Cu2Sr3BaSi4O14 [Cm]
functional: HSE
unit cell volume (48 atoms): 684.9 Å³

Zn2Rh2Y [P4/mbm]
functional: GGA-PBEsol
unit cell volume: 156.6 Å³
number of atoms in the cell: 10
volume per atom: 15.66 Å³

Ni14YLa3 [R3m]
functional: r²SCAN
unit cell volume (hexagonal axes, Z = 3): 781.7 Å³

Al7InN5AsP2 [Pm]
functional: PET-OMAD-S (machine-learned potential)
unit cell volume: 230.8 Å³
number of formula units Z: 1

Sn2Pd6Sc [P-62m]
functional: GGA-PBEsol
unit cell volume: 147.4 Å³
number of formula units Z: 1

InGaPSb [Pmm2]
functional: r²SCAN
unit cell volume: 108.7 Å³
number of formula units Z: 1

tetragonal BaO2 [I4/mmm]
functional: PBE+D3
unit cell volume: 101.0 Å³
number of formula units Z: 2
volume per atom: 16.84 Å³

PdV2N [P63/mmc]
functional: r²SCAN
unit cell volume: 92.24 Å³
number of atoms in the cell: 8
volume per atom: 11.53 Å³

SrN2 [I4/mmm]
functional: r²SCAN
unit cell volume (6 atoms): 91.28 Å³

AlCo2Mn [Fm-3m]
functional: r²SCAN
unit cell volume: 181.4 Å³
number of formula units Z: 4

LuPbKF6 [Amm2]
functional: GGA-PBE
unit cell volume: 547.2 Å³
number of atoms in the cell: 36
volume per atom: 15.20 Å³

AuCu3Ag2I8 [C2]
functional: GGA-PBEsol
unit cell volume: 874.6 Å³
number of formula units Z: 2